DFT results

## KBaZn4As4 (P4/mmm)
r2SCAN+rVV10 results
total magnetic moment: 0.00 μB per formula unit

## LiAgIn2Te4 (P2221)
r²SCAN results
total magnetic moment: 0.00 μB per formula unit

## chalcopyrite AgFeSe2 (I-42d, No. 122)
PBEsol results
total magnetic moment: 0.00 μB per formula unit

## CaCoV3O10 (P-1)
r²SCAN results
total magnetic moment: 0.00 μB per formula unit

## MnAl2GeO6 (R3, No. 146)
r2SCAN+U results
total magnetic moment: 0.00 μB per formula unit

## ZnMn2Se3 (Imm2, No. 44)
r²SCAN results
total magnetic moment: 0.00 μB per formula unit

## Ge2MoO6 (C2/m, No. 12)
r2SCAN+rVV10 results
total magnetic moment: 0.00 μB per formula unit

## Mn2Ni2N (Cmmm, No. 65)
r²SCAN results
remark: another spin order may be lower
total magnetic moment: 8.05 μB per formula unit

## HfPo2O6 (Immm, No. 71)
HSE06 results
total magnetic moment: 0.00 μB per formula unit

## K3LiSiS4 (C2, No. 5)
PBE results
total magnetic moment: 0.00 μB per formula unit

## Ho2CoC (P63/mmc)
r²SCAN results
remark: 4f moments left out; the magnetic order is undecided
total magnetic moment: 1.07 μB per formula unit

## LiAlTa2WO10 (P-421m)
r²SCAN results
total magnetic moment: 0.00 μB per formula unit

## Nd2Au2Zn15 (R-3m)
r²SCAN results
remark: 4f moments left out
total magnetic moment: 0.00 μB per formula unit

## PoO2 (Fm-3m, No. 225)
r2SCAN+rVV10 results
total magnetic moment: 0.00 μB per formula unit

## Sc3CrN (P-1, No. 2)
PBEsol results
total magnetic moment: 0.00 μB per formula unit

## NiCo2Sn2 (P-6m2, No. 187)
HSE12 results
remark: not the ground state
total magnetic moment: 3.78 μB per formula unit

## CaRh2Si2 (I4/mmm)
r2SCAN+rVV10 results
total magnetic moment: 0.00 μB per formula unit

## Ca2NiPdGe2 (P-4m2)
r²SCAN results
total magnetic moment: 0.00 μB per formula unit

## NiAs-type MgTe (P63/mmc)
PBE results
total magnetic moment: 0.00 μB per formula unit

## Cs2NaPuBr5 (Cmc21)
r2SCAN+U results
total magnetic moment: 6.00 μB per formula unit

## Ni8CuAg (P4/m)
HSE06 results
remark: another spin order may be lower
total magnetic moment: 6.10 μB per formula unit

## Tl3Fe3O2Cl8 (Fmm2)
r2SCAN+U+rVV10 results
remark: the magnetic order is undecided
total magnetic moment: 5.00 μB per formula unit

## ZnCdNi4O8 (F-43m, No. 216)
PBE results
remark: another spin order may be lower
total magnetic moment: 4.00 μB per formula unit

## Mn5O6 (C2)
r²SCAN results
remark: the magnetic order is undecided
total magnetic moment: 0.00 μB per formula unit

## CrFeCoGe (F-43m, No. 216)
r²SCAN results
remark: doubtful: the cells may be in different spin or electronic states, so their differences needn't come from the stated change; another spin order may be lower
total magnetic moment: 6.58 μB per formula unit

## Ni3Pt3Sn2 (Pmmm, No. 47)
r²SCAN results
total magnetic moment: 0.00 μB per formula unit

## MoCo5 (P-62m, No. 189)
HSE06 results
total magnetic moment: 8.94 μB per formula unit

## Co2Sn13 (P-1, No. 2)
r²SCAN results
total magnetic moment: 0.00 μB per formula unit

## Cs4Li2WNiAs4 (I222, No. 23)
r2SCAN+rVV10 results
total magnetic moment: 0.00 μB per formula unit

## Y6Zr3N8F2 (P-1)
r2SCAN+rVV10 results
total magnetic moment: 0.00 μB per formula unit

## L12 FePd3 (Pm-3m)
rVV10 results
total magnetic moment: 4.29 μB per formula unit

## NaBiTeSe (R3m)
r2SCAN+rVV10 results
total magnetic moment: 0.00 μB per formula unit